Simulation summary

[r2SCAN] Sc2RuPdGa4 [Amm2]: hyperbolic window width = 0.00 eV, average imaginary part of the interband relative permittivity (800–2500 nm) = 35